Calculated properties

Q: What does Boltzmann transport with scattering in proportion to the density of states (r²SCAN's bands fitted to HSE06's, with spin-orbit coupling) give for trigonal Li₂LaScMg₂Sb₄ [P-3m1] (temperature: 300, bands: hse06)?
A: The Seebeck coefficient α (no doping, 300 K, 1/τ ∝ DOS) is 102 μV/K.